Cd0.25Mg0.75S0.3125Se0.6875/In0.375Ga0.625As0.8125Sb0.1875, strained to InP (110) was studied in HSE06 + SOC (remark: this method failed a lab check: barrier for electrons), where its CBO (In0.375Ga0.625As0.8125Sb0.1875 − Cd0.25Mg0.75S0.3125Se0.6875) equals -0.604 eV. Within HSE06 + SOC, InAsSb (Sb fraction 0.875)/InPSb (Sb fraction 0.8125), strained to InSb (001) (remark: a layer has next to no gap) is found to have a CBO (InP0.1875Sb0.8125 − InAs0.125Sb0.875) of 0.023 eV, a VBO (InAs0.125Sb0.875 − InP0.1875Sb0.8125) of 0.019 eV, a calculated bandgap of InAs0.125Sb0.875 of -0.097 eV and a calculated bandgap of InP0.1875Sb0.8125 of -0.054 eV. Within HSE06 + SOC, SiGe (Ge fraction 0.96875)/ZnSeTe (Te fraction 0.1875), strained to GaAs (110) (remark: this method failed a lab check: barrier for electrons) is found to have a CBO (ZnSe0.8125Te0.1875 − Si0.03125Ge0.96875) of 0.138 eV. Within HSE06 + SOC, InP/AlAs0.8125Sb0.1875 on InP(001) is found to have a CBO (AlAs0.8125Sb0.1875 − InP) of 0.367 eV, a VBO (InP − AlAs0.8125Sb0.1875) of -0.260 eV, a calculated bandgap of InP of 1.384 eV and a calculated bandgap of AlAs0.8125Sb0.1875 of 1.491 eV. Ge/Si0.3125Ge0.5625Sn0.125 on Ge(001) was studied in HSE06 + SOC, where its CBO (Si0.3125Ge0.5625Sn0.125 − Ge) equals 0.015 eV, its VBO (Ge − Si0.3125Ge0.5625Sn0.125) equals 0.055 eV, its calculated bandgap of Ge equals 0.716 eV and its calculated bandgap of Si0.3125Ge0.5625Sn0.125 equals 0.785 eV. Within HSE06 + SOC, AlN/Al0.5Ga0.5N on Al0.8125Ga0.1875N(0001) is found to have a CBO (Al0.5Ga0.5N − AlN) of -0.812 eV, a calculated bandgap of AlN of 5.531 eV and a calculated bandgap of Al0.5Ga0.5N of 4.345 eV. Within a dielectric-dependent hybrid + SOC, β-Al1.25In0.5Ga0.25O3/β-Ga2O3 on β-Al1.25In0.5Ga0.25O3(−201) is found to have a CBO (β-Ga2O3 − β-Al1.25In0.5Ga0.25O3) of -0.687 eV, a calculated bandgap of β-Al1.25In0.5Ga0.25O3 of 5.589 eV and a calculated bandgap of β-Ga2O3 of 4.957 eV. CdSTe (Te fraction 0.4375)/MgSeTe (Te fraction 0.4375), strained to ZnTe (001) was studied in HSE06 + SOC, where its CBO (MgSe0.5625Te0.4375 − CdS0.5625Te0.4375) equals 1.157 eV, its VBO (CdS0.5625Te0.4375 − MgSe0.5625Te0.4375) equals 0.385 eV, its calculated bandgap of CdS0.5625Te0.4375 equals 1.293 eV and its calculated bandgap of MgSe0.5625Te0.4375 equals 2.835 eV. Within HSE06 + SOC, ZnTe/ZnSTe (Te fraction 0.4375), strained to InP (001) is found to have a CBO (ZnS0.5625Te0.4375 − ZnTe) of -0.527 eV, a VBO (ZnTe − ZnS0.5625Te0.4375) of 0.555 eV, a calculated bandgap of ZnTe of 2.02 eV and a calculated bandgap of ZnS0.5625Te0.4375 of 2.05 eV. In0.1875Al0.6875Ga0.125N/Al0.25Ga0.75N on GaN(10−10) was studied in HSE06 + SOC, where its CBO (Al0.25Ga0.75N − In0.1875Al0.6875Ga0.125N) equals 0.072 eV, its calculated bandgap of In0.1875Al0.6875Ga0.125N equals 3.734 eV and its calculated bandgap of Al0.25Ga0.75N equals 3.620 eV. Within HSE06 + SOC, CdS/Hg0.125Mg0.875S0.375Se0.625, strained to InP (001) is found to have a CBO (Hg0.125Mg0.875S0.375Se0.625 − CdS) of 0.655 eV, a VBO (CdS − Hg0.125Mg0.875S0.375Se0.625) of 0.057 eV, a calculated bandgap of CdS of 2.092 eV and a calculated bandgap of Hg0.125Mg0.875S0.375Se0.625 of 2.803 eV. Within HSE06 + SOC, InP/Cd0.625Mg0.375S on InP(110) (remark: this method failed a lab check: barrier for electrons) is found to have a CBO (Cd0.625Mg0.375S − InP) of 0.085 eV. Zn0.5625Mg0.4375S0.6875Te0.3125/Zn0.4375Mg0.5625S0.375Se0.625, strained to ZnSe (110) was studied in HSE06 + SOC, where its CBO (Zn0.4375Mg0.5625S0.375Se0.625 − Zn0.5625Mg0.4375S0.6875Te0.3125) equals 0.058 eV, its VBO (Zn0.5625Mg0.4375S0.6875Te0.3125 − Zn0.4375Mg0.5625S0.375Se0.625) equals 0.767 eV, its calculated bandgap of Zn0.5625Mg0.4375S0.6875Te0.3125 equals 2.349 eV and its calculated bandgap of Zn0.4375Mg0.5625S0.375Se0.625 equals 3.174 eV. GaN/AlGaN (Al fraction 0.5), strained to ZnO (10−10) was studied in HSE06 + SOC, where its CBO (Al0.5Ga0.5N − GaN) equals 0.476 eV, its calculated bandgap of GaN equals 3.047 eV and its calculated bandgap of Al0.5Ga0.5N equals 3.785 eV. Ge/SiGe (Ge fraction 0.4375), strained to Ge (001) was studied in HSE06 + SOC, where its CBO (Si0.5625Ge0.4375 − Ge) equals -0.395 eV, its VBO (Ge − Si0.5625Ge0.4375) equals 0.319 eV, its calculated bandgap of Ge equals 0.716 eV and its calculated bandgap of Si0.5625Ge0.4375 equals 0.640 eV. KNbO3/LaScO3, strained to SrZr0.5Sn0.5O3 (001) was studied in a dielectric-dependent hybrid + SOC (remark: this method failed a lab check: barrier for electrons), where its CBO (LaScO3 − KNbO3) equals 3.058 eV. Within HSE06 + SOC, Cd0.0625Mg0.9375S0.1875Se0.8125/HgCdS (Hg fraction 0.5), strained to InP (001) is found to have a CBO (Hg0.5Cd0.5S − Cd0.0625Mg0.9375S0.1875Se0.8125) of -1.687 eV, a VBO (Cd0.0625Mg0.9375S0.1875Se0.8125 − Hg0.5Cd0.5S) of -0.585 eV, a calculated bandgap of Cd0.0625Mg0.9375S0.1875Se0.8125 of 3.432 eV and a calculated bandgap of Hg0.5Cd0.5S of 1.161 eV. Within HSE06 + SOC, InAs/Al0.5625Ga0.4375As0.125Sb0.875 on InAs(001) is found to have a CBO (Al0.5625Ga0.4375As0.125Sb0.875 − InAs) of 1.32 eV, a VBO (InAs − Al0.5625Ga0.4375As0.125Sb0.875) of -0.328 eV, a calculated bandgap of InAs of 0.300 eV and a calculated bandgap of Al0.5625Ga0.4375As0.125Sb0.875 of 1.29 eV. Within a dielectric-dependent hybrid + SOC, LaInO3/BaZrO3, strained to LaInO3 (001) (remark: this method failed a lab check: barrier for electrons) is found to have a CBO (BaZrO3 − LaInO3) of -0.00355 eV. Hg0.0625Zn0.9375Se0.0625Te0.9375/CdSe, strained to InP (110) was studied in HSE06 + SOC, where its CBO (CdSe − Hg0.0625Zn0.9375Se0.0625Te0.9375) equals -1.261 eV, its VBO (Hg0.0625Zn0.9375Se0.0625Te0.9375 − CdSe) equals 0.838 eV, its calculated bandgap of Hg0.0625Zn0.9375Se0.0625Te0.9375 equals 1.719 eV and its calculated bandgap of CdSe equals 1.296 eV. Within HSE06 + SOC, Si/SiGe (Ge fraction 0.3125), strained to Si0.25Ge0.75 (110) is found to have a CBO (Si0.6875Ge0.3125 − Si) of 0.179 eV, a VBO (Si − Si0.6875Ge0.3125) of -0.161 eV, a calculated bandgap of Si of 0.909 eV and a calculated bandgap of Si0.6875Ge0.3125 of 0.927 eV. β-(Al0.375Ga0.625)2O3/β-Al0.75In0.25GaO3, strained to β-Ga2O3 (010) was studied in a dielectric-dependent hybrid + SOC, where its CBO (β-Al0.75In0.25GaO3 − β-(Al0.375Ga0.625)2O3) equals -0.241 eV, its calculated bandgap of β-(Al0.375Ga0.625)2O3 equals 5.781 eV and its calculated bandgap of β-Al0.75In0.25GaO3 equals 5.541 eV. GaAsSb (Sb fraction 0.8125)/GaAsSb (Sb fraction 0.625), strained to InP (001) was studied in HSE06 + SOC, where its CBO (GaAs0.375Sb0.625 − GaAs0.1875Sb0.8125) equals -0.146 eV, its VBO (GaAs0.1875Sb0.8125 − GaAs0.375Sb0.625) equals 0.164 eV, its calculated bandgap of GaAs0.1875Sb0.8125 equals 0.630 eV and its calculated bandgap of GaAs0.375Sb0.625 equals 0.648 eV. CaZrO3/KNbO3, strained to CaZrO3 (001) was studied in a dielectric-dependent hybrid + SOC (remark: this method failed a lab check: barrier for electrons), where its CBO (KNbO3 − CaZrO3) equals -2.739 eV.